{"compound": "tetragonal HfNbAl₆", "space_group": "#123", "method": "r2SCAN", "mean Bader basin volume (Hf) [Å³]": 16.9, "mean Bader basin volume (Nb) [Å³]": 20.7, "mean Bader basin volume (Al) [Å³]": 15.6}
{"compound": "orthorhombic BaLa₃Mn₄O₁₂", "space_group": "#25", "method": "r2SCAN+U", "mean Bader basin volume (Ba) [Å³]": 19.9, "mean Bader basin volume (La) [Å³]": 17.5, "mean Bader basin volume (Mn) [Å³]": 7.2, "mean Bader basin volume (O) [Å³]": 11.6}